First-principles data

Calculations on tetragonal CuLiB2Se4 (I-4, no. 82) with r2SCAN yield a total magnetic moment per formula unit of 0.00 Bohr magnetons. Calculations on PbAc2I2 (R-3m) with rev-vdW-DF2 yield a total magnetic moment per formula unit of 0.00 Bohr magnetons. With r2SCAN, we obtain for trigonal NbHf2C3 (P-3m1, no. 164) a total magnetic moment per formula unit of 0.00 Bohr magnetons. Calculations on monoclinic In4N2S3 (C2/m, no. 12) with r²SCAN+rVV10 yield a total magnetic moment per formula unit of 0.00 Bohr magnetons. With RPBE, we obtain for Pb2RuNbO6 (I4/m) (remark: another spin order may be lower) a total magnetic moment per formula unit of 1.00 Bohr magnetons. With r2SCAN, we obtain for CuB2O4 (I-42d) a total magnetic moment per formula unit of 0.67 Bohr magnetons. With r²SCAN+rVV10, we obtain for Tl2In2Ga2Te9 (P-4) a total magnetic moment per formula unit of 0.00 Bohr magnetons. Calculations on monoclinic FeLa4OS6 (Cm, no. 8) with r2SCAN yield a total magnetic moment per formula unit of 0.00 Bohr magnetons. Calculations on monoclinic OsS2Br12 (C2/m, no. 12) with LDA (remark: another spin order may be lower) yield a total magnetic moment per formula unit of 2.00 Bohr magnetons. Calculations on antiperovskite ZnNi3C with r2SCAN yield a total magnetic moment per formula unit of 0.00 Bohr magnetons. Calculations on orthorhombic InCuIr2Hf3Sb2 (Imm2, no. 44) with PBEsol yield a total magnetic moment per formula unit of 0.00 Bohr magnetons. Calculations on orthorhombic Bi8Mg4Eu3Sr (Amm2, no. 38) with r2SCAN (remark: another spin order may be lower) yield a total magnetic moment per formula unit of 20.74 Bohr magnetons. Calculations on orthorhombic Mo4Ta2C3N3 (Amm2, no. 38) with r2SCAN yield a total magnetic moment per formula unit of 0.00 Bohr magnetons. Calculations on K2AgAuI6 (C2/m) with r²SCAN+rVV10 yield a total magnetic moment per formula unit of 0.00 Bohr magnetons. Calculations on cubic ReCdBa2O6 (Fm-3m, no. 225) with AM05 yield a total magnetic moment per formula unit of 1.00 Bohr magnetons. Calculations on tetragonal LiCsS (P4/nmm, no. 129) with r²SCANh yield a total magnetic moment per formula unit of 0.00 Bohr magnetons. Calculations on trigonal Cu2Ir (P-3m1, no. 164) with r2SCAN yield a total magnetic moment per formula unit of 0.00 Bohr magnetons. Calculations on CaZnSeS (P3m1) with r2SCAN yield a total magnetic moment per formula unit of 0.00 Bohr magnetons. With r2SCAN, we obtain for trigonal MgSbAsO6 (P312, no. 149) a total magnetic moment per formula unit of 0.00 Bohr magnetons. With r2SCAN, we obtain for monoclinic Pt8DyP2 (C2/m, no. 12) (remark: 4f moments left out) a total magnetic moment per formula unit of 0.00 Bohr magnetons. With r2SCAN, we obtain for tetragonal Rh4Mn3Si (I4/mmm, no. 139) a total magnetic moment per formula unit of 13.32 Bohr magnetons. With r2SCAN, we obtain for La3LuCu2O8 (P4mm) a total magnetic moment per formula unit of 0.00 Bohr magnetons. With HSE06+D3, we obtain for chalcopyrite SnBeAs2 a total magnetic moment per formula unit of 0.00 Bohr magnetons. With HSE06, we obtain for orthorhombic In5P3S3 (Pmm2, no. 25) a total magnetic moment per formula unit of 0.00 Bohr magnetons. With r2SCAN, we obtain for Na3AuO2 (P42/mnm) a total magnetic moment per formula unit of 0.00 Bohr magnetons. Calculations on rhombohedral RuBiF6 (R-3, no. 148) with HSE06 (remark: other calculations of this phase find no net moment) yield a total magnetic moment per formula unit of 1.00 Bohr magnetons. Calculations on K5AgO2S (P4/mmm) with optB86b-vdW yield a total magnetic moment per formula unit of 0.00 Bohr magnetons. With r2SCAN, we obtain for hexagonal PtSrSb (P-6m2, no. 187) a total magnetic moment per formula unit of 0.00 Bohr magnetons. With r2SCAN, we obtain for V2MoRu (Fm-3m) a total magnetic moment per formula unit of 0.00 Bohr magnetons. Calculations on trigonal Co2NdMgP2 (P-3m1, no. 164) with HSE06 (remark: another spin order may be lower) yield a total magnetic moment per formula unit of 3.35 Bohr magnetons. With PBEsol, we obtain for rhombohedral PtLi3Si (R3m, no. 160) a total magnetic moment per formula unit of 0.00 Bohr magnetons. With r²SCAN+rVV10, we obtain for hexagonal NaGeP (P6_3mc, no. 186) a total magnetic moment per formula unit of 0.00 Bohr magnetons.